Calculated properties

| Crystal | Space group | System | Functional | Remark | Result |
|---|---|---|---|---|---|
| ScCuCl4 | I-4 | - | GGA-PBEsol | - | G_VRH 4.47 GPa; Young's modulus E in the Hill approximation 10.66 GPa; single-crystal elastic constant C11 9.40 GPa; single-crystal elastic constant C12 1.01 GPa; single-crystal elastic constant C13 5.59 GPa |
| Pd2NiPt6Co3 | P-1 | - | EAM (force field) | - | G_VRH 70.59 GPa; Young's modulus E in the Hill approximation 193.8 GPa; frequency of the highest optical mode at Γ in the computed cell 237.7 1/cm; Poisson's ratio (Voigt–Reuss–Hill average) 0.372; isotropic aggregate V_P 4.582 km/s; isotropic aggregate V_S 2.067 km/s |
| BeHgSiGeAs4 | I-4 | 1 + 1 superlattice | MACE-MPA-0 (machine-learned potential) | - | G_VRH 28.15 GPa; Young's modulus E in the Hill approximation 74.03 GPa; single-crystal elastic constant C11 92.87 GPa; single-crystal elastic constant C12 53.20 GPa; single-crystal elastic constant C13 53.49 GPa; single-crystal elastic constant C33 94.23 GPa |
| Co3PO7 | R3m | - | SevenNet-0 (machine-learned potential) | not the ground state | G_VRH 18.75 GPa; Young's modulus E in the Hill approximation 51.42 GPa; single-crystal elastic constant C11 89.82 GPa; single-crystal elastic constant C12 51.34 GPa; single-crystal elastic constant C13 50.25 GPa; single-crystal elastic constant C33 117.4 GPa |
| Ag2Ba | Cmmm | - | PET-MAD-S 1.6 (machine-learned potential) | - | G_VRH 16.20 GPa; Young's modulus E in the Hill approximation 43.19 GPa; frequency of the highest optical mode at Γ in the computed cell 133.8 1/cm; Poisson's ratio (Voigt–Reuss–Hill average) 0.333; isotropic aggregate V_P 3.118 km/s; isotropic aggregate V_S 1.562 km/s |
| Ba2YSnO6 | Fm-3m | - | MACE-MPA-0 (machine-learned potential) | - | G_VRH 50.97 GPa; Young's modulus E in the Hill approximation 132.2 GPa; single-crystal elastic constant C11 195.8 GPa; single-crystal elastic constant C12 64.26 GPa; single-crystal elastic constant C44 42.96 GPa; Poisson's ratio (Voigt–Reuss–Hill average) 0.296 |
| AuAgW10 | C2/m | - | EAM (force field) | - | G_VRH 121.0 GPa; Young's modulus E in the Hill approximation 315.3 GPa; Poisson's ratio (Voigt–Reuss–Hill average) 0.303; isotropic aggregate V_P 4.867 km/s; isotropic aggregate V_S 2.587 km/s; Debye temperature from elastic constants 338.7 K |
| Pt5CrAs | P4/mmm | - | PET-OMat-S (machine-learned potential) | - | G_VRH 61.85 GPa; Young's modulus E in the Hill approximation 166.3 GPa; single-crystal elastic constant C11 244.6 GPa; single-crystal elastic constant C12 155.1 GPa; single-crystal elastic constant C13 142.1 GPa; single-crystal elastic constant C33 238.1 GPa |
| Zn2Be3SeTe4 | R3m | - | PET-OMAD-S (machine-learned potential) | - | G_VRH 32.03 GPa; Young's modulus E in the Hill approximation 80.84 GPa; single-crystal elastic constant C11 102.8 GPa; single-crystal elastic constant C12 34.24 GPa; single-crystal elastic constant C13 29.89 GPa; single-crystal elastic constant C33 116.0 GPa |
| sodium arsenide | Pm-3m | - | WC | - | G_VRH 5.72 GPa; Young's modulus E in the Hill approximation 14.88 GPa; single-crystal elastic constant C11 36.08 GPa; single-crystal elastic constant C12 0.61 GPa; single-crystal elastic constant C44 2.02 GPa |
| Hg3Cd3S4Se2 | P3m1 | - | Stillinger-Weber (force field) | - | G_VRH 29.27 GPa; Young's modulus E in the Hill approximation 75.41 GPa; single-crystal elastic constant C11 100.6 GPa; single-crystal elastic constant C12 39.76 GPa; single-crystal elastic constant C13 36.78 GPa; single-crystal elastic constant C33 106.1 GPa |
| In4Ag3CdLa4Mg4 | P-43m | - | PET-OMat-S (machine-learned potential) | - | G_VRH 16.58 GPa; Young's modulus E in the Hill approximation 44.77 GPa; single-crystal elastic constant C11 68.83 GPa; single-crystal elastic constant C12 40.36 GPa; single-crystal elastic constant C44 18.35 GPa; Poisson's ratio (Voigt–Reuss–Hill average) 0.350 |